First-principles data

We ran r2SCAN+rVV10 on Na2Mg(SO4)2·16H2O (No. 2) and found that its elastic constant C24 is 1.5 GPa, its elastic constant C25 is 1.6 GPa, its elastic constant C26 is 0.9 GPa, its elastic constant C34 is -4.3 GPa, its elastic constant C35 is 1.7 GPa and its elastic constant C36 is 1.8 GPa. When Ca2Bi2O2Se3 (C2/m) is calculated with r²SCAN, the band gap pressure coefficient is -117 meV/GPa, the calculated derivative of the band gap with respect to ln V is 4.78 eV, the calculated rate of change of the minimum vertical gap with the natural logarithm of volume is 1.18 eV and the modulus of hydrostatic compression is 40.7 GPa. We ran r²SCAN on YRu2Ga2 (I4/mmm) and found that its ħω_p (intraband, unscreened) is 4.38 eV, its smallest eigenvalue of the unscreened plasma frequency tensor is 2.00 eV, its lowest plasmon energy ħω_pl is 15.21 eV, its Q_LSP (−ε′/ε″) at 633 nm is 0.06, its solar absorptance α_s (opaque) is 39 % and its daylight transmittance of a 10 nm film is 20 %. When Hf(Ga) in wurtzite gallium mononitride is calculated with DD-RSH-CAM (remark: further charges may be stable), the ε(+1/0) − E_v is 3.60 eV and the E_c − ε(+1/0) is 0.03 eV. We ran DD-RSH-CAM on Va(S) in wurtz-stannite Ag2ZnSiS4 (site 2a at 0 0.39 0.85) and found that its ε(+2/0) − E_v is 0.81 eV, its E_c − ε(+2/0) is 2.25 eV, its ε(0/-1) − E_v is 2.64 eV, its E_c − ε(0/-1) is 0.42 eV, its ε(-1/-2) − E_v is 2.78 eV and its E_c − ε(-1/-2) is 0.28 eV. We ran r2SCAN+U+rVV10 on vanadium(IV) fluoride (VF4) (No. 65) and found that its electron density-of-states effective mass is 11 mₑ, its effective density of states in the conduction band at room temperature is 8.7e+20 cm^-3, its splitting between the lowest CB and the next like-spin CB is 0.01 eV, its energy separation to the opposite-spin conduction band minimum is 0.69 eV, its hole effective mass is 7.5 mₑ and its density of states effective mass of holes is 18 mₑ. We ran r²SCAN on beryllium aluminium oxide (BeAl2O4) (No. 227) and found that its bulk modulus B is 226 GPa. When BeAl2O4 (olivine, Pnma) is measured, the bulk modulus is 242 GPa (single crystal, 300 K, isothermal, K' fixed at 4, natural sample, high-pressure X-ray diffraction). When C4H11NO2S (No. 31) (+1.12% shear strain between [100] and [001]) is calculated with r2SCAN+D3(BJ)-ATM, the calculated E_g is 6.69 eV. When the (11-20) surface of WCo (No. 166) (5.4 Å film) is calculated with r²SCAN, the calculated E_g is 0.00 eV. We ran r2SCAN+SOC on the (100) surface of CsLi2Sb (Pmmn) (14.3 Å film) (remark: doubtful: it includes the strain energy of another functional's geometry) and found that its surface energy γ is 0.46 J m⁻². When Pd9Au2Zn (No. 123) is calculated with r²SCAN, the reflectance at 450 nm is 60 %, the reflectance at 550 nm is 64 %, the reflectance at 633 nm is 67 % and the reflectance at 650 nm is 68 %. We ran HSE on the (11-20) surface of Cu3TeS3Cl (No. 160) (a half-occupied layer of S termination above Cu, from the bulk band edges) and found that its surface electron affinity is 4.10 eV. When potassium gadolinium double molybdate (KGdMo2O8) (No. 2) is calculated with r²SCAN, the maximum integrated spin magnetization within an atomic sphere is 6.87 μ_B. When Cs5Au4Cl (Immm) is calculated with r²SCAN, the volume per atom is 47.0 Å3/atom. We ran HSE on TiMoN (No. 129) and found that its density of electronic states g(E) within roughly 0.4 eV on either side of the Fermi level is 0.411 states/eV per atom. We ran r²SCAN on akdalaite (Al5O7(OH)) and found that its average Bader charge of Al is 2.59 e, its average Bader charge of O is -1.70 e and its average Bader charge of H is 0.66 e.